First-principles data

Within DFT-LDA, delafossite copper(I) gallium oxide is found to have a volume of the unit cell (hexagonal axes, Z = 3) of 126.6 Å³.
Within HSE12+SOC, CaZnBi in I4/mmm, no. 139 is found to have a volume of the unit cell of 316.9 Å³ and a number of formula units Z of 4.
Within r2SCAN+D3(BJ)-ATM, WPd$_3$ in I4/mmm, no. 139 is found to have a unit-cell volume of 117.4 Å³, a number of formula units Z of 2 and a volume per atom of 14.67 Å³.
Na$_2$TaNbO$_6$ in P4/m, no. 83 was studied in DFT (PBEsol), where its unit-cell volume equals 118.9 Å³ and its number of atoms in the cell equals 10.
CaYPt in C2/m, no. 12 was studied in r2SCAN meta-GGA, where its conventional cell volume (Z = 4) equals 350.6 Å³ and its volume per atom equals 29.22 Å³.
Within DFT (PBEsol), LaNiAl$_4$Ge$_2$ in R$\bar{3}$m, no. 166 is found to have a unit-cell volume (hexagonal axes) of 460.0 Å³, a number of formula units Z of 3 and a volume per atom of 19.17 Å³.
LaRu$_2$SiP in I4mm, no. 107 was studied in r2SCAN meta-GGA, where its unit-cell volume equals 174.5 Å³ and its number of formula units Z equals 2.
Within DFT (PBEsol), ZrNbN$_2$ in P$\bar{3}$m1, no. 164 is found to have a unit-cell volume of 133.5 Å³ and a number of formula units Z of 3.
Within PBE+D3(BJ), AlB$_3$N$_4$ in P$\bar{6}$m2, no. 187 is found to have a cell volume V of 82.62 Å³ and a number of atoms in the cell of 8.
La$_2$NiS$_4$ in Fmmm, no. 69 was studied in r2SCAN meta-GGA, where its unit cell volume equals 603.7 Å³, its number of formula units Z equals 4 and its volume per atom equals 21.56 Å³.
Within PET-OMat-S (machine-learned potential), LiMg$_2$Ir$_3$Ni$_3$Ga$_3$ in Imm2, no. 44 is found to have a unit cell volume (Z = 2) of 320.6 Å³.
Be$_2$Si$_2$As$_3$P in Pm, no. 6 was studied in r2SCAN meta-GGA, where its unit cell volume (8 atoms) equals 148.0 Å³.
Ag3Sn in Pm-3m was studied in RPBE, where its unit cell volume (4 atoms) equals 80.45 Å³ and its volume per atom equals 20.11 Å³.
ZrMo2N4 in Pbcm was studied in r2SCAN meta-GGA, where its conventional cell volume equals 316.7 Å³ and its number of atoms in the cell equals 28.
Within r2SCAN meta-GGA, LaZrPd$_2$ in P4/mmm, no. 123 is found to have a cell volume V (Z = 1) of 86.07 Å³.
Within r2SCAN meta-GGA, MgZn3S4 in R-3 is found to have a unit cell volume (hexagonal axes, 48 atoms) of 904.3 Å³ and a volume per atom of 18.84 Å³.
Al$_2$TeS in C2/m, no. 12 was studied in DFT-LDA, where its unit-cell volume equals 407.7 Å³ and its number of formula units Z equals 4.
Within r2SCAN meta-GGA, PrCuO$_2$ in R$\bar{3}$m, no. 166 is found to have a cell volume (hexagonal axes) of 211.6 Å³ and a number of atoms in the cell of 12.
NaSn$_2$As$_2$ in R$\bar{3}$m, no. 166 was studied in DFT (PBEsol), where its volume of the conventional unit cell (hexagonal axes) equals 380.5 Å³ and its number of atoms in the cell equals 15.
Within PET-OMAD-S (machine-learned potential), CdBe4S5 in R3m is found to have a unit cell volume (hexagonal axes, Z = 3) of 479.9 Å³.
Within DFT (PBEsol), 15R-ZnS in R3m is found to have a unit cell volume (hexagonal axes) of 577.4 Å³, a number of atoms in the cell of 30 and a volume per atom of 19.25 Å³.
BaSiAs$_2$ in C2/c, no. 15 was studied in r2SCAN meta-GGA, where its conventional cell volume equals 435.2 Å³ and its number of atoms in the cell equals 16.
Within DFT-LDA, delta-titanium mononitride is found to have a unit cell volume of 73.00 Å³ and a number of atoms in the cell of 8.
Within rev-vdW-DF2, Sn$_4$PbGeSi$_2$ in Cm, no. 8 is found to have a conventional cell volume of 490.1 Å³ and a number of atoms in the cell of 16.
Zr$_6$Sc$_2$Si in Immm, no. 71 was studied in r2SCAN meta-GGA, where its unit cell volume (18 atoms) equals 394.5 Å³.
Within HISS, InGaPSb in Pmm2, no. 25 is found to have a unit-cell volume of 212.6 Å³ and a number of formula units Z of 2.
Within GFN1-xTB (tight binding), ordered PbSe$_{0.8}$Te$_{0.2}$ in C2/m, no. 12 is found to have a cell volume of 534.2 Å³ and a number of atoms in the cell of 20.
BaPt$_4$In in F$\bar{4}$3m, no. 216 was studied in PET-OMat-S (machine-learned potential), where its conventional cell volume (24 atoms) equals 487.3 Å³.
Na$_6$Hf$_2$O$_7$ in P$\bar{1}$, no. 2 was studied in r2SCAN meta-GGA, where its unit-cell volume equals 193.2 Å³ and its number of atoms in the cell equals 15.
Within DFT (PBEsol), La$_4$N$_2$F in R$\bar{3}$m, no. 166 is found to have a volume of the unit cell (hexagonal axes) of 441.2 Å³ and a number of atoms in the cell of 21.
Within MACE-MPA-0 (machine-learned potential), HfMo$_2$N$_3$ in P$\bar{3}$m1, no. 164 is found to have a unit cell volume of 66.89 Å³ and a number of formula units Z of 1.
Within rev-vdW-DF2, rock-salt ytterbium(II) sulfide in Fm$\bar{3}$m, no. 225 is found to have a unit-cell volume (8 atoms) of 169.0 Å³.